Calculated properties

| formula | symmetry | functional | result |
|---|---|---|---|
| MnNi4Al3 | No. 166 | r²SCAN | minimum Ni–Al interatomic distance 2.47 angstrom; minimum Mn–Ni interatomic distance 2.49 angstrom |
| Rb2NiMnBr6 | No. 225 | r2SCAN+U+rVV10 | minimum Ni–Br interatomic distance 2.56 angstrom; minimum Mn–Br interatomic distance 2.65 angstrom; minimum Rb–Br interatomic distance 3.69 angstrom |
| Cu2F3 | No. 15 | r²SCAN | minimum Cu–F interatomic distance 1.95 angstrom |
| Ba2PdCu3Sn4 | No. 115 | r²SCAN | minimum Cu–Sn interatomic distance 2.67 angstrom; minimum Pd–Sn interatomic distance 2.67 angstrom; minimum Ba–Pd interatomic distance 3.54 angstrom |
| Cs2NaCmCl6 | No. 225 | r2SCAN+rVV10 | shortest Cm–Cl bond length 2.68 angstrom; minimum Na–Cl interatomic distance 2.70 angstrom; minimum Cs–Cl interatomic distance 3.80 angstrom |
| Ag2AlSbTe4 | No. 82 | r2SCAN+rVV10 | minimum Al–Te interatomic distance 2.63 angstrom; minimum Ag–Te interatomic distance 2.77 angstrom; minimum Sb–Te interatomic distance 2.98 angstrom |
| SnH4 | C2/c | r2SCAN+rVV10 | minimum Sn–H interatomic distance 1.71 angstrom |
| Sr2AgIn5 | No. 63 | r²SCAN | minimum Ag–In interatomic distance 2.72 angstrom; dNN(In–In) 2.93 angstrom; minimum Sr–In interatomic distance 3.43 angstrom |
| Nb2MnRh5 | No. 55 | r²SCAN | minimum Mn–Rh interatomic distance 2.63 angstrom; minimum Nb–Rh interatomic distance 2.66 angstrom |
| PbHg3Br8 | No. 12 | r2SCAN+rVV10 | minimum Hg–Br interatomic distance 2.52 angstrom; minimum Pb–Br interatomic distance 2.97 angstrom |
| BaGdAgSeS2 | No. 63 | r2SCAN+rVV10 | minimum Ag–S interatomic distance 2.50 angstrom; minimum Ag–Se interatomic distance 2.63 angstrom; minimum Gd–S interatomic distance 2.83 angstrom; minimum Ba–Se interatomic distance 3.18 angstrom |
| K3USb2Se6 | C2/m | r2SCAN+rVV10 | minimum Sb–Se interatomic distance 2.91 angstrom; minimum U–Se interatomic distance 2.95 angstrom; minimum K–Se interatomic distance 3.26 angstrom |